Calculated properties

Q: What does r2SCAN+rVV10 give for the (100) surface of NaBC6H3F5 (P21) (ending in HF over F)?
A: The isotropic surface stress f (tensile positive) is 0.1 N/m.

Task: estimate the PET-OMat-S (machine-learned potential) result for Co4TaGe5 (P4/mmm) (remark: doubtful: the cell is unstable against strain in DFT).
Answer: elastic modulus C11 179.1 GPa, elastic modulus C12 147.8 GPa, elastic modulus C13 124.6 GPa, elastic modulus C33 177.6 GPa and elastic modulus C44 17.85 GPa

Q: What does r²SCAN give for MgPt2Au (P4/mmm)?
A: The absorption cross section per particle volume (C_abs/V) for a small sphere immersed in water, 400 to 700 nm is 15 μm²/μm³ and the absorption cross section per particle volume (C_abs/V) for a small sphere immersed in water, 700 to 1350 nm is 4.9 μm²/μm³.

Task: estimate the r²SCAN result for VTaO4 (I4_1md) (remark: without scattering by spins).
Answer: lattice thermal conductivity κa at 300 K from r2SCAN BTE calculations 11.13 W/(m K), κph(300 K) parallel to b from the Peierls–Boltzmann equation at the r²SCAN level 11.13 W/(m K), lattice contribution to the c-axis thermal conductivity at 300 K from Boltzmann transport theory at the r2SCAN level 10.60 W/(m K), average LTC at 300 K excluding isotope scattering, from r2SCAN Boltzmann transport calculations 10.95 W/(m K) and maximum directional lattice thermal conductivity at 300 K from the Boltzmann transport equation with r2SCAN 11.13 W/(m K)

Task: estimate the r²SCAN result for Ti4HgCdN2 (P-6m2).
Answer: imaginary part of the dielectric constant due to interband transitions at 3 eV 15 and imaginary part of the dielectric constant due to interband transitions at 5 eV 11

Task: estimate the r2SCAN+U result for RuNiLa2O6 (P2_1/c).
Answer: DOS-weighted average phonon frequency ωav 301 cm-1, TD derived from the average phonon frequency 577 K, maximum phonon gap 11 cm-1, zero-point vibrational energy (ZPVE) 55.9 meV atom⁻¹ and specific heat at constant volume at 298 K 0.384 J/(g K)

Task: estimate the r²SCAN result for MnCoRhAl (F-43m).
Answer: imaginary part of the dielectric constant due to interband transitions at 0.5 eV 27, imaginary part of the dielectric constant due to interband transitions at 0.75 eV 24, imaginary part of the dielectric constant due to interband transitions at 1 eV 26, imaginary part of the dielectric constant due to interband transitions at 1.25 eV 20, imaginary part of the dielectric constant due to interband transitions at 1.5 eV 18 and imaginary part of the dielectric constant due to interband transitions at 2 eV 28

Task: estimate the HSE06 result for Ag3SrF6 (Cmmm).
Answer: calculated VBM–CBM gap 1.4 eV